Simulation summary

With optB86b-vdW, we obtain for orthorhombic GaSbO4 in #65 a total magnetic moment of 0.00 μB per formula unit.
With r2SCAN+U, we obtain for Co2Mn3F10 in C2/m a total magnetic moment of 1.00 μB per formula unit.
Calculations on rhombohedral FeNiHf2O6 in #146 with SCAN+rVV10 (remark: another spin order may be lower) yield a total magnetic moment of 6.0 μB per formula unit.
Calculations on cubic V3CrRu4 in #229 with WC yield a total magnetic moment of 3.41 μB per formula unit.
Calculations on triclinic ScP3O9 in #2 with DFT (r2SCAN) yield a total magnetic moment of 0.00 μB per formula unit.
Calculations on scheelite-type PrAsO4 with HSEsol (remark: other calculations of this phase find no net moment) yield a total magnetic moment of 2.00 μB per formula unit.
Calculations on monoclinic BaCu2ThSe4 in #8 with r2SCAN+rVV10 yield a total magnetic moment of 0.00 μB per formula unit.
Calculations on LiCo2GaO4 in I-42m with LDA+U (remark: not the ground state) yield a total magnetic moment of 6.0 μB per formula unit.
With DFT (r2SCAN), we obtain for monoclinic Zr4PtSi4 in #14 a total magnetic moment of 0.00 μB per formula unit.
With DFT (r2SCAN), we obtain for tetragonal NbVF6 in #139 a total magnetic moment of 0.00 μB per formula unit.
With MS2, we obtain for FeTe in P63/mmc (remark: other calculations of this phase find no net moment) a total magnetic moment of 2.21 μB per formula unit.
Calculations on orthorhombic Rb2Co3Se4 in #69 with r2SCAN+rVV10 yield a total magnetic moment of 0.00 μB per formula unit.
Calculations on monoclinic CaSm2Ga2O7 in #9 with DFT (r2SCAN) (remark: 4f moments left out) yield a total magnetic moment of 0.00 μB per formula unit.
Calculations on monoclinic C4H2CoN2O5S in #4 with r2SCAN+rVV10 yield a total magnetic moment of 0.00 μB per formula unit.
Calculations on tetragonal PrNi2P2 in #139 with DFT (r2SCAN) (remark: 4f moments left out) yield a total magnetic moment of 0.00 μB per formula unit.
Calculations on MoCuGa4 in I4/mmm with DFT (r2SCAN) yield a total magnetic moment of 0.00 μB per formula unit.
With DFT (PBEsol), we obtain for cubic DyCu4Ag in #216 (remark: 4f moments left out) a total magnetic moment of 0.00 μB per formula unit.
Calculations on orthorhombic Mn3Fe5 in #25 with DFT-LDA yield a total magnetic moment of 0.01 μB per formula unit.
With r2SCAN+rVV10, we obtain for tetragonal TiCuSiAs in #129 a total magnetic moment of 0.00 μB per formula unit.
Calculations on triclinic Hf2Sn4Ta2O13 in #1 with DFT (r2SCAN) yield a total magnetic moment of 0.00 μB per formula unit.
Calculations on Zr4Co2In5 in P2/m with DFT (PBEsol) yield a total magnetic moment of 0.00 μB per formula unit.
Calculations on monoclinic K4Co7O16 in #4 with hybrid DFT (HSE06) (remark: doubtful: the cell isn't fully relaxed; another spin order may be lower) yield a total magnetic moment of 11.00 μB per formula unit.
Calculations on tetragonal Ti6C2O in #136 with DFT (r2SCAN) yield a total magnetic moment of 0.00 μB per formula unit.
With r2SCAN+U, we obtain for monoclinic Cd2CoNpO6 in #14 a total magnetic moment of 4.0 μB per formula unit.
With DFT (r2SCAN), we obtain for monoclinic PbGd2Se4 in #10 a total magnetic moment of 0.00 μB per formula unit.
With r2SCANh, we obtain for monoclinic TlSr7Ag8SiO4(AsO4)7 in #8 a total magnetic moment of 0.00 μB per formula unit.
With DFT (r2SCAN), we obtain for rhombohedral SrCa2SnS4 in #166 a total magnetic moment of 0.00 μB per formula unit.
With r2SCAN+rVV10, we obtain for Ce2Te5 in Cmcm a total magnetic moment of 1.84 μB per formula unit.
With DFT (r2SCAN), we obtain for Eu2Pd3AuGe4 in P-4m2 a total magnetic moment of 0.00 μB per formula unit.
Calculations on trigonal SnReS2Se2 in #156 with revPBE (remark: another spin order may be lower) yield a total magnetic moment of 0.92 μB per formula unit.
Calculations on tetragonal Ba2LaAgTi4O12 in #139 with hybrid DFT (HSE06) yield a total magnetic moment of 0.00 μB per formula unit.
Calculations on tetragonal FeCo8 in #139 with DFT (r2SCAN) yield a total magnetic moment of 17.01 μB per formula unit.